DFT results

cubic Co3LaB (#221) was studied in GGA-PBE (remark: another spin order may be lower), where its total spin moment per formula unit equals 0.57 μB.
Within r²SCAN, Na2CaMg3Al2S8 (P1) is found to have a net moment of 0.00 μB per formula unit.
monoclinic TlInS2 (#15) was studied in r²SCAN+rVV10, where its net moment per formula unit equals 0.00 μB.
Within r²SCAN, monoclinic Ga2S3 (Cc) is found to have a net moment of 0.00 μB/formula unit.
monoclinic MnSiF6 (#14) was studied in r²SCAN+U, where its magnetic moment equals 0.00 μB per formula unit.
Within HSE, double perovskite Sr2AlTaO6 (#225) is found to have a total magnetic moment of 0.00 μB/formula unit.
trigonal Fe2Ga3 (#164) was studied in PBEsol+SOC (remark: other calculations of this phase find no net moment), where its net magnetic moment equals 3.94 μB per formula unit.
Within rev-vdW-DF2, orthorhombic InSbSe (#62) is found to have a total magnetic moment per formula unit of 0.00 μB.
Li2MnTa2O7 (Cmcm) was studied in r²SCAN, where its net moment equals 0.00 μB/formula unit.
Ag3NiF6 (P-1) was studied in r²SCAN+U (remark: the magnetic order is undecided), where its total spin moment per formula unit equals 1.0 μB.
tetragonal V5MnFe4 (#123) was studied in r²SCAN (remark: doubtful; another spin order may be lower), where its net magnetic moment equals 3.23 μB/formula unit.
tetragonal Ti4CrN5 (#139) was studied in r²SCAN (remark: not the ground state), where its total spin moment per formula unit equals 2.38 μB.
Within GGA-PBE, hexagonal Zr2Fe3Ge (#194) is found to have a magnetic moment of 4.08 μB/formula unit.
Within HSEsol, rhombohedral NaCeSe2 (#166) is found to have a net moment per formula unit of 1.0 μB.
Within r²SCAN, EuIr6B4 (P6/mmm) is found to have a net moment of 0.00 μB/formula unit.
Within r²SCAN, NdB3O6 (Pbcn) (remark: 4f moments left out) is found to have a net moment per formula unit of 0.00 μB.
Within r²SCAN, orthorhombic SrZnGa (#44) is found to have a total magnetic moment of 0.00 μB per formula unit.
hexagonal CaAl2As2 (#194) was studied in r²SCAN+rVV10, where its net magnetic moment equals 0.00 μB per formula unit.
rhombohedral CuGePSe (#160) was studied in r²SCAN, where its net magnetic moment per formula unit equals 0.00 μB.
monoclinic BiCrF5 (#15) was studied in r²SCAN+U, where its magnetic moment equals 0.00 μB/formula unit.
Lu4GeMo3O14 (R3) was studied in r²SCAN+U, where its magnetic moment per formula unit equals 0.00 μB.
orthorhombic Y3ScCSb2 (#71) was studied in r²SCAN, where its net magnetic moment equals 1.37 μB/formula unit.
Within r²SCAN, orthorhombic NaCrF3 (#63) (remark: another spin order may be lower) is found to have a magnetic moment per formula unit of 4.0 μB.
Within r²SCAN, monoclinic ZrNi3Zn9 (#12) is found to have a total spin moment of 0.00 μB per formula unit.